{"compound": "Al2OSe2", "space_group": "P-3m1, no. 164", "method": "HSE06", "net magnetic moment per formula unit [μB]": 0.00}
{"compound": "PtNi9", "space_group": "P4/mmm, no. 123", "method": "r2SCAN", "total magnetic moment per formula unit [μB]": 7.05}
{"compound": "AuPt3", "space_group": "P4/mmm, no. 123", "method": "r2SCAN", "remark": "the magnetic order is undecided", "total magnetic moment [μB per formula unit]": 0.8}
{"compound": "Cs5Li3Al6TiF30", "space_group": "Cm", "method": "r2SCAN", "net magnetic moment per formula unit [μB]": 0.00}
{"compound": "Ga5CuCo4", "space_group": "P4/mmm, no. 123", "method": "PBEsol", "total magnetic moment [μB per formula unit]": 0.42}
{"compound": "Zr9Co2As4", "space_group": "P4/mbm", "method": "PBE", "magnetic moment per formula unit [μB]": 0.00}
{"compound": "Ga4Na3KTe8", "space_group": "P422, no. 89", "method": "r2SCAN+rVV10", "total spin moment per formula unit [μB]": 0.00}
{"compound": "Ni8Mn", "space_group": "I4/mmm, no. 139", "method": "r2SCAN", "magnetic moment per formula unit [μB]": 9.14}